Calculated properties

formula & space group & case & experiment & method & remark & result \\
\hline
(100) BaY₂ZnO₅ surface & Pnma & top layer 2 O, then Y, from the bulk band edges & - & DFT-r2SCAN & - & surface electron affinity 0.68 eV \\
Ti₄MoN₄ & I4/m & - & - & DFT-r2SCAN & - & interband ε2 (0.5 eV) 73; interband ε2 (0.75 eV) 60; interband ε2 (1 eV) 40; interband ε2 (1.25 eV) 34; interband ε2 (1.5 eV) 27; interband ε2 (2 eV) 27 \\
Y2Sc3 & I4/mmm & - & - & DFT-r2SCAN & - & interband ε2 (3 eV) 8.2; interband ε2 (5 eV) 3.7 \\
CaZn2WN4 & Pmn21 & at 600 K & - & DFT-r2SCAN & - & lattice thermal conductivity 4.9 W/(m K); isotopically pure lattice thermal conductivity 4.9 W/(m K); lattice thermal conductivity in 100 nm grains 3.3 W/(m K); lattice thermal diffusivity 1.7 mm²/s; isochoric heat capacity 2.83 MJ/(m³ K); heat capacity weighted anharmonic linewidth percent of frequency 3.8 \\
Sc₄Rh₂CuGa & R3̄m & - & - & DFT-r2SCAN & - & electrons per atom (filled shells, Ga 4s) 1.3; band centre from the Fermi level (filled shells, Ga 4s) -6.71 eV; electrons per atom (filled shells, Ga 4p) 2.7; band centre from the Fermi level (filled shells, Ga 4p) -2.46 eV \\
TaNb₂Sn & P4̄m2 & - & TaNb2Sn (Pm-3n): superconducting temperature = 16.4 K & Eliashberg theory (on r²SCAN's linear response, with PBEsol's spin-orbit correction) & - & Sommerfeld coefficient γ in r2SCAN, with any correction for spin-orbit coupling 28.50 mJ/(mol K²); superconducting temperature by anisotropic Eliashberg theory in r2SCAN, with any correction for spin-orbit coupling 16.7 K; electron-phonon coupling λ 1.60; superconducting temperature by isotropic Eliashberg theory 16.5 K; spread of the superconducting gap over the Fermi surface in r2SCAN, with any correction for spin-orbit coupling 33 %; London penetration depth without defects in r2SCAN, with any correction for spin-orbit coupling 111 nm \\
KSmMgCl₆ & P3̄1c & - & - & r²SCAN+rVV10 & 4f levels left out & energy above hull 48 meV/atom; density 2.72 g/cm³ \\
InGaS₃ & Cmc2₁ & gallium vacancy & - & r²SCAN+rVV10 with HSE06 band edges & further charges may be stable & zero phonon line (electron capture at charge 0) 1.47 eV; relaxation energy (electron capture at charge 0) 0.43 eV; mean phonon energy (electron capture at charge 0) 29 meV; lower bound on the Huang Rhys factor (electron capture at charge 0) 14.5; emission peak if radiative (electron capture at charge 0) 1.04 eV \\
Y8As3PS3 & R-3m & - & - & DFT-r2SCAN & - & field gradient Vzz (S) 1.05 ×10²¹ V/m²; field gradient's asymmetry (S) 0.11; quadrupole coupling size (S) 1.77 MHz; highest NQR line (S) 0.887 MHz \\
CdUTiO6 & P-31c & - & - & DFT-r2SCAN & - & mean Bader charge (Cd) 1.43 e; mean Bader charge (U) 2.98 e; mean Bader charge (Ti) 2.31 e; mean Bader charge (O) -1.12 e \\
LiPbCeBr₆ & P3̄1c & - & - & DFT-HSE06 & - & sizes of the largest moments within atomic spheres (Ce) 0.99 μB \\
TmPaGe₂O₈ & I4̄m2 & - & - & DFT-r2SCAN & - & electron density of states mass 31 m_e; effective density of conduction states at 300 K 4.4e+21 per cm³; distance to the next conduction band 0.00 eV \\
In₂O₂.₈₁₂Se₀.₁₈₈ & Ia3̄ & random solid solution & - & DFT-HSE06 & - & calculated band gap 1.76 eV \\
ScTa₅C₅ & C2/m & - & - & DFT-r2SCAN & - & nearest neighbours (Ta–C) 2.13 Å; nearest neighbours (Sc–C) 2.25 Å \\
β-silylpotassium & - & - & - & DFT-r2SCAN & - & electrons per atom (filled shells, K 3p) 6.0; band centre from the valence band top (filled shells, K 3p) -13.88 eV; electrons per atom (filled shells, Si 3p) 2.9; band centre from the valence band top (filled shells, Si 3p) -2.58 eV; electrons per atom (filled shells, H 1s) 1.2; band centre from the valence band top (filled shells, H 1s) -4.65 eV \\
FeCo₂B & Pnma & 300 K & - & DFT-r2SCAN & - & frequency below which heat is carried (50%) 99 cm-1; frequency below which heat is carried (90%) 209 cm-1 \\
ScAlB3 & Cmcm & - & - & DFT-r2SCAN & - & field gradient Vzz (Sc) -1.29 ×10²¹ V/m²; field gradient's asymmetry (Sc) 0.23; quadrupole coupling size (Sc) 6.84 MHz; highest NQR line (Sc) 1.46 MHz; field gradient Vzz (Al) -3.18 ×10²¹ V/m²; field gradient's asymmetry (Al) 0.12 \\
chalcopyrite CuAlSe2 & I-42d & at 600 K & - & DFT-r2SCAN & - & median free path (heat carriers) 62 nm; median speed (heat carriers) 2.5 km/s; median lifetime (heat carriers) 22 ps \\
Pm3̄m NiAl (110) on top of Fm3̄m Na₂S (111) & - & - & - & r²SCAN+rVV10 with HSE06 band edges & this method failed a lab check: a barrier's change between two metals on one substrate & electron barrier 1.80 eV; hole barrier 1.78 eV \\
Fe3CoMn2 & P4/mmm & at 2.5 GPa & - & DFT-PBEsol & doubtful & volume 10.2 Å³ per atom \\
Ba₂RhRuO₆ & C2/m & - & - & DFT-r2SCAN & - & field gradient Vzz (Ba) -0.73 ×10²¹ V/m²; field gradient's asymmetry (Ba) 0.93; quadrupole coupling size (Ba) 4.16 MHz; highest NQR line (Ba) 2.36 MHz; field gradient Vzz (Rh) -0.56 ×10²¹ V/m²; field gradient's asymmetry (Rh) 0.68 \\
HfZrPd₄Zn₂ & P4/mmm & - & - & DFT-r2SCAN & - & reflectance (450 nm) 36 %; reflectance (550 nm) 34 %; reflectance (633 nm) 36 %; reflectance (650 nm) 39 % \\
Hf₂CuAs & P2₁/m & - & - & DFT-r2SCAN & - & interband ε2 (3 eV) 12; interband ε2 (5 eV) 11 \\
CaMgIn₆ & P4/mmm & - & - & DFT-r2SCAN & - & absorption of a small sphere in water (400 to 700 nm) 7.6 μm²/μm³; absorption of a small sphere in water (700 to 1350 nm) 1.4 μm²/μm³ \\